compound  space group  theory  E_form of a 5 nm particle from MLFF-relaxed slabs not re-relaxed in DFT [eV atom⁻¹]
Nb6NiRh  Pm-3  r2SCAN, with faces that a learned potential relaxed and DFT didn't  0.169